DFT results

rhodium ditelluride (Pnma) by r²SCAN -> phonon-limited resistivity at 300 K 60.2 μΩ cm
niobium tin carbide MAX phase by GGA-PBEsol -> phonon-limited resistivity at 300 K 14.8 μΩ cm; vs measured: resistivity = 57.7 μΩ cm (211 MAX phase, 300 K)
Au (Fm-3m) by GGA-PBEsol -> phonon-limited resistivity at 300 K 2.4 μΩ cm; vs measured: resistivity = 2.35 μΩ cm (DC)
PdHg4 (Im-3m) by r²SCAN -> phonon-limited resistivity at 300 K 25.9 μΩ cm